DFT results

formula & symmetry & system & theory & result \\
\hline
Na3Ce3GeS8 & R-3m, rhombohedral & - & r2SCAN+rVV10 & energy above the convex hull 104 meV/atom; crystal binding energy relative to isolated atoms 4.67 eV/atom; electronic density of states at the Fermi level N(EF) 1.00 per eV per atom; bare Sommerfeld coefficient 35.6 mJ/(mol K²); mass density 3.73 g cm⁻³ \\
AgCuIn2Te2Se2 & C2, monoclinic & - & r2SCAN+rVV10 & Cv(50 K) 92.8 J/(mol K); Cv(100 K) 152.8 J/(mol K); Cv(200 K) 185.6 J/(mol K); Cv(298 K) 192.8 J/(mol K); Cv(600 K) 197.6 J/(mol K); Cv(1000 K) 199.2 J/(mol K) \\
VCo4Ga3 & Cmcm, orthorhombic & at 5 GPa & PBEsol+DMFT & electronic heat capacity coefficient 38.440 mJ/(mol K²) \\
CoCu2Al2 & I4/mmm, tetragonal & - & PBEsol+DMFT & electronic heat capacity coefficient 42.980 mJ/(mol K²) \\